First-principles data

monoclinic HfTi2GeO8 (C2) | r2SCAN | unit cell volume (24 atoms) 243.6 Å³